formula	symmetry	system	method	remark	result
tetragonal CdSnWO$_{6}$	P4$_{2}$nm, tetragonal	$\mathrm{Va_{O}}^{0}$ defect (3-fold site), 36-site supercell	r2SCAN	-	mean outward shift of the defect site's first shell of neighbours -0.198 Å; largest shift of a host atom 0.482 Å
LuCrO3	Pnma	at 600 K	r2SCAN+U	-	lattice thermal conductivity (a) 4.0 W/(m K); lattice thermal conductivity (b) 3.6 W/(m K); lattice thermal conductivity (c) 3.8 W/(m K)
triclinic CoNb$_{2}$S$_{6}$	P$\bar{1}$, triclinic	for T = 600 K	r2SCAN+rVV10	-	cubic forces at classical thermal displacements percent of harmonic 22; four phonon percent of heat carrying phonons scattering 13; tunnelling percent of conductivity 8
β-sodium hydrogen sulfate	-	-	r2SCAN	without LO-TO splitting	highest zone-center phonon frequency 3211 cm-1
cubic CdScPdNi	F$\bar{4}$3m, cubic	-	PET-OMat-S (machine-learned potential)	-	volume 16.6 Å³/atom
MAX-phase Ti$_{2}$GaC	-	vanadium-for-Ti substitution, sublattice concentration 1/16	HSE06	-	density of states within about 0.4 eV of the Fermi level 0.263 states/eV per atom
orthorhombic BaLa$_{3}$Te$_{4}$	Cmmm, orthorhombic	-	r2SCAN+rVV10	-	interband ε2 (3 eV) 2.0; interband ε2 (5 eV) 9.0
rhombohedral Sc$_{4}$Pt$_{2}$CuAu	R$\bar{3}$m, rhombohedral	-	r2SCAN	-	electrons per atom (filled shells, Au 5d) 9.6; band centre from the Fermi level (filled shells, Au 5d) -5.45 eV
L12 CrPt3	Pm-3m	-	PBE	-	formation energy -0.25 eV/atom
tetragonal Ru$_{2}$PtPd	P4/mmm, tetragonal	-	PBEsol	-	elastic constant C13 232.2 GPa; elastic constant C33 416.5 GPa; elastic constant C44 195.3 GPa; Poisson's ratio (Hill average) 0.289; longitudinal speed of sound in a polycrystal 5.714 km/s; transverse speed of sound in a polycrystal 3.112 km/s
cubic TiVRuSn	F$\bar{4}$3m, cubic	-	r2SCAN	-	calculated band gap 0.00 eV
AgCdGaTe3	C2221	neutral Ag vacancy, Ag-rich	r2SCAN	-	formation energy 0.64 eV
cubic ammonium chloroplatinate	Fm$\bar{3}$m, cubic	-	r2SCAN+rVV10	-	volume 13.5 Å³/atom
monoclinic cobalt ultraphosphate	P2$_{1}$/c, monoclinic	-	r2SCAN+U	-	energy above hull 0.0 meV/atom; density 2.82 g/cm³
cubic Ca$_{4}$Rh$_{3}$H$_{12}$	Im$\bar{3}$m, cubic	(211) facet, top layer H, then a half-occupied layer of H and Ca$_{2}$RhH$_{2}$ and, on the other side, top layer a half-occupied layer of H, then Ca$_{2}$Rh$_{2}$, H, 4 H and Ca$_{2}$RhH$_{2}$	r2SCAN	-	mean surface energy 1.04 J/m²; mean tensile surface stress averaged over directions 0.9 N/m
orthorhombic Y$_{4}$N$_{2}$S$_{3}$	Pnnm, orthorhombic	-	HSE06	-	calculated least direct gap 2.45 eV; calculated band gap with spin-orbit coupling 2.12 eV
In2Au2Sn3	I4/mmm	+0.5% uniaxial strain along [010]	r2SCAN	-	density of states within about 0.2 eV of the Fermi level 0.389 states/eV per atom
tetragonal Pb$_{5}$SeS$_{4}$	I4/m, tetragonal	-	r2SCAN	-	shear modulus 31 GPa; Young's modulus 78 GPa
monoclinic Zr$_{4}$Ta$_{2}$C$_{5}$	C2/m, monoclinic	-	r2SCAN	-	elastic constant (C44) 166 GPa; elastic constant (C55) 173 GPa; elastic constant (C66) 149 GPa; elastic constant (C15) -18.4 GPa; elastic constant (C25) 26.0 GPa; elastic constant (C35) 10.2 GPa
trigonal SnGePb$_{6}$	P3m1, trigonal	-	r2SCAN	without LO-TO splitting	highest zone-center phonon frequency 165 cm-1
trigonal Ga$_{2}$SeS	P$\bar{3}$m1, trigonal	for T = 600 K	r2SCAN+rVV10	-	frequency below which heat is carried (50%) 59 cm-1; frequency below which heat is carried (90%) 118 cm-1
orthorhombic SrIn$_{2}$Se$_{4}$	Fddd, orthorhombic	$\mathrm{Va_{Se}}$ defect, 32h site at (0.0, 0.09, 0.5)	HSE06	further charges may be stable	transition level above valence band (+2/0) 1.26 eV; transition level below conduction band (+2/0) 1.29 eV; transition level above valence band (0/-1) 2.51 eV; transition level below conduction band (0/-1) 0.04 eV
tetragonal niobium dioxide	I4$_{1}$/a, tetragonal	(101) facet, top layer 2 O, then 2 O and Nb, from the bulk band edges	HSE06	-	surface ionization energy 4.97 eV
monoclinic Rb$_{2}$AcYS$_{4}$	P2/m, monoclinic	in the unit cell of Rb$_{2}$AcYSe$_{4}$	HSE06	-	calculated band gap 3.59 eV